First-principles data

In0.75Ga0.25As0.8125P0.1875/In0.375Ga0.625As0.8125P0.1875 on In0.5Al0.5As(001); HSE06 + SOC; electron barrier from the first layer into the second 0.133 eV; hole barrier from the first layer into the second -0.0153 eV; computed first layer's gap 0.633 eV; computed second layer's gap 0.751 eV
CuC6O4N8H4 in P-1; r2SCAN+rVV10; elastic constant (C44) 5.3 GPa; elastic constant (C55) 13.2 GPa; elastic constant (C66) 12.1 GPa; elastic constant (C14) 2.3 GPa; elastic constant (C15) -6.2 GPa; elastic constant (C16) -4.1 GPa
MnNi7 in R-3m, on the lattice of MnPd7; PBEsol; net magnetic moment 0.5 μB/atom
TiMn2Pd8 in C2/m; r2SCAN; elastic constant (C44) 84.7 GPa; elastic constant (C55) 40.9 GPa; elastic constant (C66) 89.8 GPa; elastic constant (C15) -18.9 GPa; elastic constant (C25) 6.2 GPa; elastic constant (C35) 16.8 GPa
BiNbO4 in Cmc21, (010) surface, ending in O over Bi; r2SCAN; surface energy 0.7 J/m2
Tl3AmS3 in P21/m; r2SCAN+rVV10; site moments (Am) 5.86 μB
C14H14BrNO5 in P21; r2SCAN+rVV10; formation energy -0.2 eV/atom
Zr2TaGa in Fm-3m; r2SCAN; volume 20 Å³/atom
YAg5Zn2 in Immm; r2SCAN; absorption of a small sphere in water (400 to 700 nm) 32 μm²/μm³; absorption of a small sphere in water (700 to 1350 nm) 2.8 μm²/μm³
CaSc3Pt8 in R3m; r2SCAN; states at the Fermi level per eV per atom of its element (Ca 3d) 0.28; states at the Fermi level per eV per atom of its element (Sc 3d) 0.71; states at the Fermi level per eV per atom of its element (Pt 5d) 0.35
Ca2As in I4/mmm; r2SCAN + SOC (remark: The undoped crystal's own electrons and holes change the coefficient by 10 μV/K or more up to 10²¹ per cm³ at 300 K, up to 10²¹ at 600 K and up to 10²¹ at 900 K, and the second set's often at heavier doping and lower temperature too. Those values, of which some even have their sign reversed, hang on the overlap, and on giving electrons and holes the same relaxation time. r2SCAN can close a real gap. HSE06 gives these bands a gap of 0.39 eV); undoped Seebeck coefficient (a, 300 K) -26 μV/K; undoped Seebeck coefficient (a, 600 K) -33 μV/K; undoped Seebeck coefficient (a, 900 K) -39 μV/K; undoped Seebeck coefficient (c, 300 K) 156 μV/K; undoped Seebeck coefficient (c, 600 K) 150 μV/K; undoped Seebeck coefficient (c, 900 K) 104 μV/K
HfIr2Au in P4/mmm; r2SCAN; absorption of a small sphere in water (400 to 700 nm) 7.3 μm²/μm³; absorption of a small sphere in water (700 to 1350 nm) 4.3 μm²/μm³